First-principles data

Compound & Space group & Theory & Quadrupole coupling size (Cu) [MHz] & Highest NQR line (Cu) [MHz] & Field gradient Vzz (In) [×10²¹ V/m²] & Field gradient's asymmetry (In) & Quadrupole coupling size (In) [MHz] & Highest NQR line (In) [MHz] \\
\hline
Ni2CuIn & I4/mmm & r²SCAN & 9.33 & 4.67 & -2.73 & 0.00 & 51.0 & 8.50 \\